Simulation summary

HSEsol run on RhCuAl2 (space group P4/mmm) finished: volume per atom = 12.9 Å³ per atom
r2SCAN meta-GGA run on La5Ni2As (lanthanum nickel arsenide) (space group C2/c, No. 15) finished: volume per atom = 27.8 Å³ per atom